Calculated properties

formula, symmetry, functional, result
Ba2Sr3B3O9Br, "C2221, #20", r2SCAN, density 4.60 g/cm³; energy above competing phases 14 meV/atom; cohesive energy 6.08 eV/atom
ReZr5, "C2/m, #12", r2SCAN, density 8.26 g/cm³; energy above competing phases 36 meV/atom; states at Fermi level 1.20 per eV per atom
CdCu2Y2, "Cmmm, #65", r2SCAN, density 6.53 g/cm³; energy above competing phases -17 meV/atom; cohesive energy 3.75 eV/atom; states at Fermi level 0.60 per eV per atom
AlFe10Mn4B4, "P-4m2, #115", r2SCAN, density 7.24 g/cm³; energy above competing phases 66 meV/atom; cohesive energy 4.80 eV/atom; states at Fermi level 0.53 per eV per atom